[r2SCAN meta-GGA] orthorhombic Pt5Ni3 (Cmmm): volume of the conventional unit cell (16 atoms) = 220.3 Å³
[HSE06 hybrid DFT] CuBe2GaS4 (I-42m): volume of the conventional unit cell = 264.2 Å³, number of formula units Z = 2, volume per atom = 16.51 Å³
[GGA-PBEsol] tetragonal Mg2YPt2 (I4/mmm): cell volume (Z = 2) = 195.0 Å³
[r2SCAN meta-GGA] orthorhombic ZnAlON (Pmn21): unit cell volume (Z = 2) = 87.92 Å³
[r2SCAN meta-GGA] face-centered cubic rhodium: unit cell volume (4 atoms) = 55.07 Å³
[r2SCAN meta-GGA] rhombohedral MgMo2CH4 (R-3m): unit cell volume (hexagonal axes, Z = 3) = 201.1 Å³
[rev-vdW-DF2] orthorhombic Pt2AgGa (Fmmm): conventional cell volume = 247.3 Å³, number of atoms in the cell = 16
[SevenNet-l3i5+D3(BJ) (machine-learned potential)] triclinic Ta6NbSbN8O8 (P1): unit-cell volume (Z = 1) = 327.9 Å³, volume per atom = 13.66 Å³
[r2SCAN meta-GGA] K2NiF4-type strontium orthotitanate: volume of the conventional unit cell (Z = 2) = 191.3 Å³
[GGA-PBE] CaZn2Ge2 (P4/nmm): cell volume V (10 atoms) = 201.3 Å³
[r2SCAN meta-GGA] Hf4SnC2Se (P-6m2): unit cell volume = 133.1 Å³, number of formula units Z = 1, volume per atom = 16.63 Å³
[r2SCAN meta-GGA] trigonal Ti10Si7 (P-31m): unit cell volume (Z = 1) = 257.9 Å³
[GGA-PBE] Lu2RuC2 (Pnma): unit cell volume (Z = 4) = 302.0 Å³
[GGA-PBEsol] monoclinic Fe7Pt4Ni3 (Pm): conventional cell volume = 172.7 Å³, number of atoms in the cell = 14, volume per atom = 12.34 Å³
[r2SCAN meta-GGA] rhombohedral ZnFe2TcO6 (R32): conventional cell volume (hexagonal axes, Z = 6) = 621.0 Å³
[DFT-LDA] tetragonal Cs2HgTe2 (I4/mmm): unit cell volume (10 atoms) = 497.3 Å³
[MS0] BaSr2CaS4 (Cmmm): volume of the conventional unit cell (16 atoms) = 447.5 Å³
[r2SCAN meta-GGA] orthorhombic UPt2 (Cmcm): conventional cell volume (12 atoms) = 236.0 Å³, volume per atom = 19.67 Å³
[MACE-MPA-0 (machine-learned potential)] rhombohedral Al3B2N4Sb (R3m): cell volume V (hexagonal axes, 30 atoms) = 335.9 Å³
[GGA-PBE] tetragonal Li2ZnCl4 (lithium tetrachlorozincate) (I-4): unit-cell volume = 334.9 Å³, number of formula units Z = 2, volume per atom = 23.92 Å³
[r2SCAN+rVV10] PbMnO3 (P1): cell volume = 289.6 Å³, number of formula units Z = 4, volume per atom = 14.48 Å³
[SOGGA] orthorhombic FeGa2 (Fddd): conventional cell volume (24 atoms) = 302.2 Å³
[r2SCAN meta-GGA] trigonal AlSiO3 (P-31m): volume of the conventional unit cell (Z = 2) = 107.4 Å³
[r2SCAN+rVV10] tetragonal Ga4GeSb2Te (I-42m): conventional cell volume (16 atoms) = 437.0 Å³
[PET-MAD-S 1.6 (machine-learned potential)] InGaAl3Sb5 (Imm2): cell volume = 609.0 Å³, number of formula units Z = 2
[GFN1-xTB (tight binding)] trigonal In5BN6 (P31m): volume of the conventional unit cell (Z = 1) = 180.1 Å³
[PET-OMat-S (machine-learned potential)] ZnSnN2 (P3m1): unit cell volume (4 atoms) = 56.17 Å³
[r2SCAN meta-GGA] orthorhombic Ba2Sr2LiZn (Amm2): volume of the conventional unit cell (12 atoms) = 536.1 Å³
[r2SCAN+D3(BJ)] NbPt4Se8Te2 (P3m1): conventional cell volume = 336.5 Å³, number of atoms in the cell = 15, volume per atom = 22.44 Å³
[r2SCAN meta-GGA] triclinic Cd2Hg4Se5S (P1): unit cell volume = 345.9 Å³, number of formula units Z = 1, volume per atom = 28.82 Å³
[PET-OMat-S (machine-learned potential)] tetragonal Ru2NiAl3 (P4/mmm): volume of the unit cell (Z = 1) = 78.66 Å³
[GGA-PBEsol] cubic Ba3La (Fm-3m): unit cell volume (16 atoms) = 791.5 Å³